crystal, symmetry, functional, remark, result, observed
KGd(SeO4)2, "P-3m1, No. 164", r2SCAN, -, formation energy relative to the convex hull 0.0 meV per atom; cohesive energy Ec 4.37 eV/atom; calculated density 3.77 g/cm^3, -
TlHgAuS2, P2/c, r2SCAN+rVV10, -, formation energy relative to the convex hull 63 meV per atom; cohesive energy Ec 2.84 eV/atom; calculated density 8.80 g/cm^3; spin-orbit-corrected formation energy per atom -0.190 eV/atom, -
SrMnF6, "R-3m, No. 166", r2SCAN+U, -, formation energy relative to the convex hull 0.0 meV per atom; calculated density 4.30 g/cm^3, "density 4.43 g/cm³ (BaGeF6 type, powder, X-ray density)"
EuYF5, "C2/c, No. 15", r2SCAN, -, formation energy relative to the convex hull 0.0 meV per atom; cohesive energy Ec 5.85 eV/atom; calculated density 5.85 g/cm^3, -
GaF3, Im-3, r2SCAN, -, formation energy relative to the convex hull 9 meV per atom; cohesive energy Ec 4.26 eV/atom; calculated density 4.33 g/cm^3, "GaF3 (R-3c): cohesive energy 4.35 eV per atom (heats of formation), density 4.47 g/cm³ (298 K)"
Cu2MnSnTe3S, "Cm, No. 8", r2SCAN+rVV10, -, formation energy relative to the convex hull 84 meV per atom; cohesive energy Ec 3.54 eV/atom; calculated density 5.62 g/cm^3; spin-orbit-corrected formation energy per atom -0.312 eV/atom, -
La2CuAlS5, "Cmc2_1, No. 36", r2SCAN, -, formation energy relative to the convex hull 41 meV per atom; cohesive energy Ec 5.14 eV/atom; calculated density 4.60 g/cm^3, -
Rb3LaDy2Te6, C2/m, r2SCAN+rVV10, 4f levels left out, formation energy relative to the convex hull 4 meV per atom; calculated density 5.43 g/cm^3, -
CsSrTiI6, "P1, No. 1", r2SCAN+U+rVV10, -, formation energy relative to the convex hull 61 meV per atom; calculated density 4.56 g/cm^3; spin-orbit-corrected formation energy per atom -1.410 eV/atom, -
CaZn2TeO6, "R3, No. 146", r2SCAN, -, formation energy relative to the convex hull 67 meV per atom; cohesive energy Ec 4.26 eV/atom; calculated density 5.55 g/cm^3; spin-orbit-corrected formation energy per atom -1.820 eV/atom, -
Cs2SrYbAs2, P-4m2, r2SCAN+rVV10, -, formation energy relative to the convex hull 30 meV per atom; cohesive energy Ec 2.98 eV/atom; calculated density 4.92 g/cm^3; spin-orbit-corrected formation energy per atom -0.995 eV/atom, -
Tl2TcCl2F4, "C2/m, No. 12", r2SCAN, -, formation energy relative to the convex hull 31 meV per atom; cohesive energy Ec 3.76 eV/atom; calculated density 5.85 g/cm^3; spin-orbit-corrected formation energy per atom -1.878 eV/atom, -
Rb3W2Cl9, "P6_3/mmc, No. 194", r2SCAN+U+rVV10, -, formation energy relative to the convex hull 0.0 meV per atom; calculated density 4.14 g/cm^3, -
RbCoPuCl6, "P312, No. 149", r2SCAN+U, -, formation energy relative to the convex hull 41 meV per atom; calculated density 3.45 g/cm^3, -
C8H10BLiO10, "P-1, No. 2", r2SCAN+rVV10, -, formation energy relative to the convex hull 208 meV per atom; cohesive energy Ec 4.94 eV/atom; calculated density 1.64 g/cm^3, -
Rb3LaTe2O9, "P6_3/mmc, No. 194", r2SCAN, -, formation energy relative to the convex hull 0.0 meV per atom; cohesive energy Ec 4.36 eV/atom; calculated density 5.32 g/cm^3; spin-orbit-corrected formation energy per atom -1.934 eV/atom, -
Sr3Sb2, "Pnma, No. 62", r2SCAN+rVV10, -, formation energy relative to the convex hull 0.0 meV per atom; cohesive energy Ec 3.54 eV/atom; calculated density 4.49 g/cm^3; spin-orbit-corrected formation energy per atom -1.258 eV/atom, -
C7H5Br2NO, "P2_12_12_1, No. 19", r2SCAN+rVV10, -, formation energy relative to the convex hull 292 meV per atom; cohesive energy Ec 4.87 eV/atom; calculated density 2.28 g/cm^3, -
C17H18O3, "P-1, No. 2", r2SCAN+rVV10, -, formation energy relative to the convex hull 191 meV per atom; cohesive energy Ec 4.94 eV/atom; calculated density 1.37 g/cm^3, -
Na4CaP6O18, "C2/c, No. 15", r2SCAN, -, formation energy relative to the convex hull 6 meV per atom; cohesive energy Ec 5.19 eV/atom; calculated density 2.74 g/cm^3, -
CrAsS, Pca21, r2SCAN, -, formation energy relative to the convex hull 55 meV per atom; cohesive energy Ec 3.72 eV/atom; calculated density 5.02 g/cm^3, -
In2V3Cl8, "C2/m, No. 12", r2SCAN+U+rVV10, -, formation energy relative to the convex hull 44 meV per atom; calculated density 3.21 g/cm^3, -
LiErIn2Cl6, P21/c, r2SCAN+rVV10, 4f levels left out, formation energy relative to the convex hull 12 meV per atom; calculated density 3.98 g/cm^3, -
C20H18O, "P-1, No. 2", r2SCAN+rVV10, -, formation energy relative to the convex hull 147 meV per atom; cohesive energy Ec 5.17 eV/atom; calculated density 1.35 g/cm^3, -
TlAlO2, "Fd-3m, No. 227", r2SCAN, -, formation energy relative to the convex hull 58 meV per atom; cohesive energy Ec 5.11 eV/atom; calculated density 6.84 g/cm^3; spin-orbit-corrected formation energy per atom -2.228 eV/atom, -
AgF2, "Immm, No. 71", r2SCAN+rVV10, -, formation energy relative to the convex hull 49 meV per atom; cohesive energy Ec 2.94 eV/atom; calculated density 5.93 g/cm^3, "AgF2 (orthorhombic, Pbca): density 5.942 g/cm³"
LaAcInN3, "P2_1/m, No. 11", r2SCAN, -, formation energy relative to the convex hull 0.0 meV per atom; cohesive energy Ec 5.04 eV/atom; calculated density 8.38 g/cm^3; spin-orbit-corrected formation energy per atom -0.998 eV/atom, -
Rb4Ge(P2S6)2, "C2/c, No. 15", r2SCAN+rVV10, -, formation energy relative to the convex hull 0.0 meV per atom; cohesive energy Ec 3.60 eV/atom; calculated density 2.72 g/cm^3, Rb4Ge(P2S6)2 (monoclinic): density 2.669 g/cm³ (calculated from X-ray cell)
Li2SnVBr6, R3, r2SCAN+U+rVV10, -, formation energy relative to the convex hull 50 meV per atom; calculated density 4.25 g/cm^3; spin-orbit-corrected formation energy per atom -1.250 eV/atom, -
Rb3K2NpO6, "C2/m, No. 12", r2SCAN, -, formation energy relative to the convex hull 0.0 meV per atom; cohesive energy Ec 4.30 eV/atom; calculated density 4.82 g/cm^3; spin-orbit-corrected formation energy per atom -2.224 eV/atom, -
La3As2O7Br, P42/mnm, r2SCAN, -, formation energy relative to the convex hull 0.0 meV per atom; cohesive energy Ec 5.81 eV/atom; calculated density 5.25 g/cm^3, -
BaCo2(PO4)2, "R-3, No. 148", r2SCAN+U, -, formation energy relative to the convex hull 0.0 meV per atom; calculated density 4.66 g/cm^3, -